Compound & Space group & Functional & Remark & Result \\
\hline
trigonal ZrCaCl6 & P-31c & r²SCAN+rVV10 & - & energy above the convex hull 5 meV per atom; cohesive energy Ec 4.41 eV/atom; mass density 2.70 g/cc \\
Tl2TeS8 & P-1 & r²SCAN+rVV10 & - & energy above the convex hull 86 meV per atom; cohesive energy Ec 2.96 eV/atom; mass density 4.23 g/cc; DFT+SOC formation energy -0.041 eV/atom \\
monoclinic TiBaGe2O7 & C2 & r2SCAN & - & energy above the convex hull 111 meV per atom; cohesive energy Ec 5.58 eV/atom; mass density 4.99 g/cc \\
rhombohedral RbCmSe2 & R-3m & r²SCAN+rVV10 & - & energy above the convex hull 0.0 meV per atom; cohesive energy Ec 4.53 eV/atom; mass density 6.48 g/cc; total moment μ_tot 0.00 μB per formula unit; DFT+SOC formation energy -1.917 eV/atom \\
orthorhombic CuLaO3 & Pnma & r2SCAN & - & energy above the convex hull 0.0 meV per atom; cohesive energy Ec 5.54 eV/atom; mass density 7.24 g/cc \\
Ac4O4Se3 & Amm2 & r2SCAN & - & energy above the convex hull 0.0 meV per atom; cohesive energy Ec 6.10 eV/atom; mass density 7.80 g/cc; DFT+SOC formation energy -3.096 eV/atom \\
tetragonal YLiCl4 & I4_1/a & r2SCAN & - & energy above the convex hull 10 meV per atom; cohesive energy Ec 4.25 eV/atom; mass density 2.92 g/cc \\
double perovskite TaInCa2O6 & - & r2SCAN & - & energy above the convex hull 0.0 meV per atom; cohesive energy Ec 6.14 eV/atom; mass density 6.28 g/cc; DFT+SOC formation energy -2.979 eV/atom \\
tetragonal Mg4RbAs2P & P4/mmm & r²SCAN+rVV10 & - & energy above the convex hull 26 meV per atom; cohesive energy Ec 3.02 eV/atom; mass density 3.02 g/cc \\
rhombohedral CrKSe2 & R-3m & r2SCAN & - & energy above the convex hull 0.0 meV per atom; cohesive energy Ec 3.48 eV/atom; mass density 4.39 g/cc \\
monoclinic C8H14O12Sr2 & P2_1/c & r²SCAN+rVV10 & - & energy above the convex hull 71 meV per atom; cohesive energy Ec 4.86 eV/atom; mass density 2.35 g/cc \\
cubic SiAs4Se8 & F-43m & r²SCAN+rVV10 & - & energy above the convex hull 49 meV per atom; cohesive energy Ec 3.15 eV/atom; mass density 4.91 g/cc \\
monoclinic In3K2CsBr6 & C2/m & r²SCAN+rVV10 & - & energy above the convex hull 54 meV per atom; cohesive energy Ec 2.95 eV/atom; mass density 4.26 g/cc \\
monoclinic RbB3N2H12 & P2_1/c & r2SCAN & - & energy above the convex hull 44 meV per atom; cohesive energy Ec 3.58 eV/atom; mass density 1.54 g/cc \\
orthorhombic NbCrBiO6 & Cmm2 & r²SCAN+U & - & energy above the convex hull 120 meV per atom; mass density 6.81 g/cc; DFT+SOC formation energy -2.119 eV/atom \\
monoclinic CuTb2B8O16 & P2_1/c & r2SCAN & 4f levels left out & energy above the convex hull 24 meV per atom; mass density 4.52 g/cc; total magnetization excluding 4f moments 1 μB per formula unit \\
Ag2Bi2SeS3 & Imm2 & r2SCAN & - & energy above the convex hull 49 meV per atom; cohesive energy Ec 2.98 eV/atom; mass density 7.22 g/cc; DFT+SOC formation energy -0.200 eV/atom \\
monoclinic Al3Cm3Si3O12N2 & C2 & r2SCAN & - & energy above the convex hull 4 meV per atom; cohesive energy Ec 6.53 eV/atom; mass density 7.04 g/cc; total moment μ_tot 7 μB per formula unit; DFT+SOC formation energy -3.054 eV/atom \\
orthorhombic Ti2GdO5 & Pbam & r²SCAN+U & - & energy above the convex hull 0.0 meV per atom; mass density 5.77 g/cc \\
monoclinic WAlKO5 & C2/c & r2SCAN & - & energy above the convex hull 79 meV per atom; cohesive energy Ec 5.93 eV/atom; mass density 5.19 g/cc; DFT+SOC formation energy -2.595 eV/atom \\
monoclinic C11H12N4O & C2/c & r²SCAN+rVV10 & - & energy above the convex hull 155 meV per atom; cohesive energy Ec 4.96 eV/atom; mass density 1.46 g/cc \\
hexagonal TlICl2 & P6_3/mmc & r²SCAN+rVV10 & - & energy above the convex hull 121 meV per atom; cohesive energy Ec 2.28 eV/atom; mass density 3.99 g/cc; DFT+SOC formation energy -0.630 eV/atom \\
monoclinic ULiBr6 & C2/c & r²SCAN+rVV10 & - & energy above the convex hull 0.0 meV per atom; cohesive energy Ec 3.59 eV/atom; mass density 4.84 g/cc; DFT+SOC formation energy -1.536 eV/atom \\
orthorhombic InBa2AsS5 & Cmc2_1 & r²SCAN+rVV10 & - & energy above the convex hull 50 meV per atom; cohesive energy Ec 4.24 eV/atom; mass density 4.48 g/cc \\